InB₂AlN₄ [P-4m2, No. 115] by PBE → unit-cell volume 73.31 Å³, number of formula units Z 1